Computed values

cubic V-Pt compound VPt in Pm-3m, no. 221 | r²SCAN | volume of the unit cell (2 atoms) 30.27 Å³ | volume per atom 15.14 Å³
monoclinic Ti2Nb4N3I2Cl4 in C2/m, no. 12 | r2SCAN+D4 | volume of the unit cell 556.5 Å³ | number of atoms in the cell 30
cubic mercury(II) telluride in F-43m, no. 216 | GGA-PBEsol | volume of the unit cell 276.8 Å³ | number of atoms in the cell 8
trigonal Y-Pt-Pd-Sn compound Y2Pt3PdSn2 in P3m1, no. 156 | PET-OMAD-S (machine-learned potential) | volume of the unit cell 157.4 Å³ | number of formula units Z 1
rhombohedral Cd2BiSbO6 in R-3, no. 148 | r2SCAN+rVV10 | volume of the unit cell (hexagonal axes, 30 atoms) 407.2 Å³
rhombohedral Mg-Ni-Ir-Cu compound Mg2Ni4Ir9Cu5 in R3m, no. 160 | r²SCAN | volume of the unit cell (hexagonal axes) 786.6 Å³ | number of atoms in the cell 60 | volume per atom 13.11 Å³
monoclinic zirconium nitride Zr5N2 in C2/c, no. 15 | r²SCAN | volume of the unit cell (Z = 4) 485.5 Å³
trigonal TiGeS2Se2 in P-3m1, no. 164 | r2SCAN+rVV10 | volume of the unit cell (Z = 1) 126.7 Å³ | volume per atom 21.12 Å³
orthorhombic HfGeTe4 in Cmc21, no. 36 | r2SCAN+rVV10 | volume of the unit cell 711.8 Å³ | number of atoms in the cell 24
cubic vanadium cobalt silicide VCoSi in F-43m, no. 216 | AM05 | volume of the unit cell 153.4 Å³ | number of formula units Z 4
tetragonal cesium sodium sulfide Cs3NaS2 in P-4m2, no. 115 | r²SCAN | volume of the unit cell 245.6 Å³ | number of formula units Z 1
orthorhombic ditantalum pentoxide (Ta2O5) in Pmm2, no. 25 | GGA-PBE | volume of the unit cell 178.6 Å³ | number of atoms in the cell 14
orthorhombic barium calcium zirconium oxide BaCaZr2O6 in Amm2, no. 38 | revPBE | volume of the unit cell (20 atoms) 298.6 Å³ | volume per atom 14.93 Å³
InGa3Te4 in P63mc | r²SCAN | volume of the unit cell (16 atoms) 531.2 Å³ | volume per atom 33.20 Å³
NaCl-type potassium iodide | PBE+D3(BJ) | volume of the unit cell (8 atoms) 343.8 Å³ | volume per atom 42.97 Å³
hexagonal Y-Rh-Ga compound YRh3Ga2 in P6/mmm, no. 191 | r²SCAN | volume of the unit cell 101.0 Å³ | number of formula units Z 1
Ti6Al2N in P-3m1 | LDA | volume of the unit cell (Z = 1) 128.6 Å³
hexagonal zirconium niobium nitride ZrNb5N6 in P-6m2, no. 187 | vdW-DF2 | volume of the unit cell (12 atoms) 140.9 Å³
cubic rubidium lead zinc fluoride Rb2PbZnF6 in Fm-3m, no. 225 | PET-MAD-S 1.6 (machine-learned potential) | volume of the unit cell (40 atoms) 695.1 Å³
orthorhombic magnesium indium aluminum silicide MgInAl2Si2 in Pmn21, no. 31 | LDA | volume of the unit cell 219.2 Å³ | number of atoms in the cell 12
Zr2NbCN in C2 | HSE | volume of the unit cell 278.2 Å³ | number of atoms in the cell 20
Y2Rh2Au in P4/mbm | r²SCAN | volume of the unit cell 200.7 Å³ | number of atoms in the cell 10
tetragonal K3O4Cl in I4/mmm, no. 139 | r²SCAN | volume of the unit cell (Z = 2) 331.5 Å³
orthorhombic sodium monosulfide (Na2S) in Pnma, no. 62 | rev-vdW-DF2 | volume of the unit cell 254.8 Å³ | number of atoms in the cell 12
rhombohedral Ca2PI in R-3m, no. 166 | LDA | volume of the unit cell (hexagonal axes) 333.1 Å³ | number of formula units Z 3 | volume per atom 27.76 Å³
orthorhombic strontium selenide SrSe3 in Aea2, no. 41 | r2SCAN+rVV10 | volume of the unit cell (Z = 4) 452.8 Å³
TiWRu3Co2Ni in I212121 | PET-OMat-S (machine-learned potential) | volume of the unit cell (Z = 4) 416.8 Å³ | volume per atom 13.03 Å³
HgGa2CrCl8 in P-1 | r2SCAN+U | volume of the unit cell 341.4 Å³ | number of formula units Z 1 | volume per atom 28.45 Å³
tetragonal Sr-Pd-In-Sn compound Sr2PdIn2Sn4 in I4/mmm, no. 139 | GGA-PBEsol | volume of the unit cell (Z = 2) 476.4 Å³
Ca4LaO(BO3)3 in Cm | r²SCAN | volume of the unit cell (36 atoms) 465.1 Å³
Sr2Ir2CuSi3 in Amm2 | r²SCAN | volume of the unit cell (Z = 2) 302.6 Å³
tetragonal rubidium hydroselenide (RbHSe) in P4/nmm, no. 129 | r²SCAN | volume of the unit cell 159.8 Å³ | number of formula units Z 2